DFT results

- BaCaHf2O6 [No. 44]: r2SCAN conventional cell volume 274.9 Å³, number of formula units Z 2, volume per atom 13.74 Å³
- CaHf2N3 [No. 12]: r2SCAN+rVV10 unit cell volume 293.3 Å³, number of formula units Z 4, volume per atom 12.22 Å³
- AgCaCu4 [No. 119]: r2SCAN unit cell volume 179.6 Å³, number of formula units Z 2, volume per atom 14.97 Å³
- Ag2KRbTe4Zr [No. 3]: HSE06 volume of the conventional unit cell (9 atoms) 319.4 Å³
- anti-CdI2-type Ti2O [P-3m1]: PBE unit cell volume (Z = 1) 37.07 Å³
- TlSe-type InTe2Tl [No. 140]: PET-OMat-S (machine-learned potential) conventional cell volume (Z = 4) 558.3 Å³
- AgGeF3 [C2/m]: r2SCAN cell volume 336.4 Å³, number of atoms in the cell 20
- AsCuPt2 [No. 225]: PBEsol volume of the conventional unit cell (Z = 4) 231.3 Å³
- CSi3 [No. 186]: OFR2 volume of the unit cell (Z = 2) 118.1 Å³, volume per atom 14.76 Å³
- C2NbTi3 [No. 166]: MACE-MPA-0 (machine-learned potential) cell volume (hexagonal axes) 484.5 Å³, number of atoms in the cell 36, volume per atom 13.46 Å³
- AuBr7Rb2 [No. 139]: PET-MAD-S 1.6 (machine-learned potential) volume of the unit cell (Z = 2) 732.4 Å³
- Ca4Ag3AuAs4 [Imm2]: SevenNet-l3i5 (machine-learned potential) cell volume V (Z = 2) 549.5 Å³, volume per atom 22.89 Å³
- cuprostibite (Cu2Sb): PET-OMat (a learned potential that was trained on PBE), at its own relaxed structure and not DFT's unit cell volume 98.76 Å³, number of formula units Z 2
- Cu3Ga4Y [No. 123]: r2SCAN conventional cell volume 131.0 Å³, number of atoms in the cell 8
- GeK2PbSe4Sn [No. 8]: r2SCAN volume of the unit cell 535.0 Å³, number of atoms in the cell 18
- InGaP2 [P3m1]: mBEEF cell volume (4 atoms) 92.61 Å³
- Al4AsP3 [No. 38]: PBE conventional cell volume 344.0 Å³, number of formula units Z 2, volume per atom 21.50 Å³
- Nb3SeTe7W [No. 160]: optB86b-vdW unit cell volume (hexagonal axes, Z = 3) 919.4 Å³, volume per atom 25.54 Å³
- Cl7Li5Mn [No. 10]: r2SCAN+U+rVV10 unit-cell volume (Z = 2) 486.2 Å³, volume per atom 18.70 Å³
- ErSi [No. 63]: vdW-DF-cx unit cell volume 164.0 Å³, number of formula units Z 4
- BLiO4Si [No. 20]: r2SCAN unit cell volume 264.9 Å³, number of formula units Z 4
- KNb2O6Sr [No. 123]: HSE06 volume of the conventional unit cell 128.1 Å³, number of formula units Z 1
- AuBaGe [No. 187]: PET-OMat-S (machine-learned potential) cell volume V (Z = 1) 86.51 Å³, volume per atom 28.84 Å³
- Au2Ca2Ga [No. 12]: r2SCAN+D4+SOC cell volume (Z = 2) 225.5 Å³